DFT results

DFT-HSE06 predicts that Ba on La's site in amorphous La2O3 (remark: this method failed its lab check; a learned potential made the glass) has a standard deviation of the (0/-1) charge transition level above the VBM across sites of 0.20 eV.